Simulation summary

| formula | symmetry | theory | remark | result |
|---|---|---|---|---|
| CrLa3N5 | I4/mcm | r2SCAN | - | unit cell volume 531.4 Å³; number of formula units Z 4 |
| Ba6S5Te | C2/m | r2SCAN+rVV10 | - | unit cell volume (24 atoms) 823.7 Å³; volume per atom 34.32 Å³ |
| LiNaSSe3V2 | C2/m | PBEsol | - | unit cell volume (32 atoms) 537.1 Å³ |
| Cl2Cs2H4K3Na | C2 | r2SCAN+D4 | - | unit cell volume 722.8 Å³; number of formula units Z 2; volume per atom 30.12 Å³ |
| Mn2GeSn | P4/mmm | LDA | not the ground state; doubtful: it relaxed to a cell whose proportions differ from the given one's by over 8% | unit cell volume (4 atoms) 53.41 Å³ |
| CdZn3S2Se2 | P3m1 | PBE | - | unit cell volume 185.9 Å³; number of atoms in the cell 8 |
| AsLiSSe | Cm | GAM | - | unit cell volume 184.9 Å³; number of formula units Z 2 |
| Ag5Au2In16Ni | I222 | SevenNet-l3i5 (machine-learned potential) | - | unit cell volume 1096 Å³; number of formula units Z 2 |
| AlO3Y | Imma | HSE06 | - | unit cell volume 201.5 Å³; number of formula units Z 4 |
| GeNbO8SiTi | I-4m2 | MACE-MPA-0 (machine-learned potential) | - | unit cell volume 260.7 Å³; number of formula units Z 2 |
| C2Nb3S | P63/mmc | r2SCAN | - | unit cell volume (12 atoms) 152.5 Å³ |
| Mg3O4Zn | Pm-3m | r2SCAN | - | unit cell volume 75.06 Å³; number of formula units Z 1 |
| Nb2Cr3Ru | P63/mmc | r2SCAN | - | unit cell volume 174.2 Å³; number of atoms in the cell 12 |
| In2SrY2 | P4/mbm | r2SCAN | - | unit cell volume 309.7 Å³; number of atoms in the cell 10 |
| BrCN | Pmmn | r2SCAN+D3(BJ) | - | unit cell volume 131.0 Å³; number of atoms in the cell 6 |
| SnPI | P3m1 | vdW-DF2 | - | unit cell volume (3 atoms) 100.8 Å³ |
| O2Sc2Se | P-3m1 | PBEsol | doubtful | unit cell volume 70.01 Å³; number of formula units Z 1; volume per atom 14.00 Å³ |
| Bi2MoO6 | I-42m | TM | - | unit cell volume 282.2 Å³; number of atoms in the cell 18 |
| Mo6NdTe8 | R-3 | PBEsol | - | unit cell volume (hexagonal axes, Z = 3) 1080 Å³; volume per atom 24.00 Å³ |
| CuPt-ordered AlInP2 | - | GFN1-xTB (tight binding) | - | unit cell volume (hexagonal axes) 285.5 Å³; number of formula units Z 3 |
| Hf4Si2CP | P-3m1 | SOGGA | - | unit cell volume 130.7 Å³; number of atoms in the cell 8 |
| defect chalcopyrite HgGa2Se4 | I-4 | MACE-MPA-0 (machine-learned potential) | - | unit cell volume 383.9 Å³; number of atoms in the cell 14 |
| Ge2N2O | Cmc21 | SevenNet-l3i5 (machine-learned potential) | - | unit cell volume (20 atoms) 284.0 Å³ |
| MgZnSe2 | Cm | PET-MAD-S 1.6 (machine-learned potential) | - | unit cell volume (24 atoms) 588.6 Å³ |